With r²SCAN, we obtain for Zr$_{2}$Hf (P$\bar{6}$2m) a conventional cell volume of 138.7 Å³, a number of atoms in the cell of 6 and a volume per atom of 23.12 Å³.

With GGA-PBEsol, we obtain for Cd$_{3}$ZnMg$_{2}$Se$_{4}$Te$_{2}$ (P1) a cell volume (12 atoms) of 340.7 Å³.

With r²SCAN, we obtain for ZnCuPt$_{2}$ (Cmmm) a cell volume V (8 atoms) of 110.2 Å³.

With r2SCAN+rVV10, we obtain for BaGe2 (P-3m1) a unit-cell volume of 82.27 Å³ and a number of atoms in the cell of 3.

Calculations on ZnSe with GGA-PBEsol yield a unit cell volume (Z = 4) of 179.2 Å³.

Calculations on Cu$_{2}$SrSiSe$_{4}$ (I$\bar{4}$2m) with HISS yield a unit-cell volume of 369.4 Å³ and a number of formula units Z of 2.

Calculations on CuAgAl$_{2}$ (P$\bar{6}$m2) with GGA-PBE yield a conventional cell volume of 61.85 Å³ and a number of formula units Z of 1.

With MEAM (force field), we obtain for FeCo (P$\bar{6}$m2) a unit cell volume of 22.87 Å³ and a number of formula units Z of 1.